DFT results

BN (space group F-43m), holes by HSE06+SOC => maximum S²σ/τ at 300 K 19 ×10¹⁰ W/(m K² s), maximum S²σ/τ at 600 K 53 ×10¹⁰ W/(m K² s), maximum S²σ/τ at 900 K 94 ×10¹⁰ W/(m K² s)
YScPt4Ga2 (space group P-6m2) by r²SCAN => width of the hyperbolic region 0.00 eV, mean interband ε″ (800–2500 nm) 34
orthorhombic Ag3Sn, cobalt dissolved at low concentration by r²SCAN (remark: it replaces Ag; with a chemical potential of 0.0 eV for the replaced atom) => heat of solution ΔH_sol from the pure element 0.95 eV
rhombohedral Al4C3 (space group R-3m), +2% biaxial strain in the (10-10) plane, other dimensions held by GGA-PBEsol => theoretical minimum direct band gap 1.893 eV